DFT results

Within WC, Hg4Se3S (space group P-43m) is found to have a cell volume V (8 atoms) of 230.7 Å³.
Within r²SCAN, CoNb3S6 (space group P6322) is found to have a cell volume V of 349.2 Å³ and a number of formula units Z of 2.
La4Te3S (space group R-3m) was studied in r²SCAN, where its unit cell volume (hexagonal axes) equals 766.6 Å³ and its number of formula units Z equals 3.
Within r²SCAN, OsBa2H6 (space group Fm-3m) is found to have a cell volume V (Z = 4) of 523.1 Å³ and a volume per atom of 14.53 Å³.
low cristobalite (SiO2) was studied in PET-MAD-S 1.6 (machine-learned potential), where its unit cell volume equals 172.5 Å³ and its number of atoms in the cell equals 12.
Au2Ta (space group Immm) was studied in r²SCAN, where its unit cell volume (Z = 2) equals 102.8 Å³ and its volume per atom equals 17.14 Å³.
Zr8O3N (space group P2/m) was studied in r²SCAN, where its volume of the conventional unit cell (12 atoms) equals 191.0 Å³.
Within BLYP, Co2ScCSi (space group Fmm2) is found to have a unit cell volume of 234.1 Å³ and a number of formula units Z of 4.
Within HSE06+D3, Sr3PbI4F4 (space group P4mm) is found to have a conventional cell volume (Z = 1) of 302.0 Å³.
InBO3 (space group P6_3/m) was studied in r²SCAN, where its volume of the conventional unit cell (Z = 4) equals 213.2 Å³.
Within r2SCAN+rVV10, PbIn2Tl (space group P4/mmm) is found to have a unit cell volume of 111.5 Å³ and a number of formula units Z of 1.
Within r²SCAN, PaCaF6 (space group Fm-3m) is found to have a volume of the unit cell of 707.5 Å³ and a number of atoms in the cell of 32.
Within r²SCAN, Ag3TeSe3Br (space group R3m) is found to have a cell volume (hexagonal axes, Z = 3) of 687.0 Å³.
Ni2LaGe2 (space group I4/mmm) was studied in PET-OMat-S (machine-learned potential), where its unit-cell volume equals 175.2 Å³ and its number of atoms in the cell equals 10.
alpha-Sn was studied in r2SCAN+rVV10, where its volume of the conventional unit cell (8 atoms) equals 278.8 Å³.
ZnRuZrHf (space group I4/mmm) was studied in PBEsol, where its cell volume (16 atoms) equals 275.1 Å³ and its volume per atom equals 17.20 Å³.
Al4GaP4As (space group R3m) was studied in PBEsol, where its volume of the conventional unit cell (hexagonal axes) equals 626.1 Å³ and its number of atoms in the cell equals 30.
Within r²SCAN, GaGdO3 (space group Pm-3m) is found to have a conventional cell volume (5 atoms) of 55.66 Å³.
Within PBEsol, Ag2Cu3Pd2 (space group Cm) is found to have a cell volume V of 194.5 Å³ and a number of formula units Z of 2.
Cu2YSiGe (space group I4mm) was studied in PBE, where its unit cell volume (Z = 2) equals 164.6 Å³.
Bi2BaO4 (space group C2/m) was studied in rVV10, where its cell volume equals 550.2 Å³ and its number of formula units Z equals 4.
rhombohedral Bi2Se3 (space group R-3m) was studied in MACE-MPA-0+D3(BJ) (machine-learned potential), where its cell volume V (hexagonal axes) equals 424.3 Å³ and its number of formula units Z equals 3.
Within MACE-MPA-0 (machine-learned potential), Ba3GeO (space group Pnma) is found to have a unit cell volume of 640.6 Å³ and a number of atoms in the cell of 20.
Sc2LaO4 (space group Cmcm) was studied in r²SCAN, where its unit cell volume equals 355.9 Å³ and its number of formula units Z equals 4.
hexagonal TiB2 was studied in SCAN, where its unit-cell volume (3 atoms) equals 25.49 Å³.
Within r2SCAN+rVV10, HgMgF4 (space group P2_1/c) is found to have a unit cell volume of 147.6 Å³ and a number of formula units Z of 2.
CuB2GeO6 (space group R-3) was studied in PBEsol, where its unit cell volume (hexagonal axes) equals 260.4 Å³ and its number of atoms in the cell equals 30.
Within MACE-MPA-0 (machine-learned potential), RuNb (space group Cmmm) is found to have a volume of the unit cell (8 atoms) of 128.4 Å³.
Pd12NiMn3 (space group P4/mmm) was studied in r²SCAN, where its unit cell volume equals 234.4 Å³ and its number of atoms in the cell equals 16.
Within r2SCAN+D3(BJ), Mo2Ta2S7Se (space group P3m1) is found to have a unit cell volume of 228.2 Å³ and a number of formula units Z of 1.
Ga3Pd4Ca4 (space group C2/c) was studied in r²SCAN, where its unit cell volume (Z = 4) equals 920.5 Å³.
Al2GaScN4 (space group Cm) was studied in PBEsol, where its volume of the conventional unit cell (16 atoms) equals 185.7 Å³.